First-principles data

NiSnGe in Pnma; r²SCAN; V/N: 17.7 Å3/atom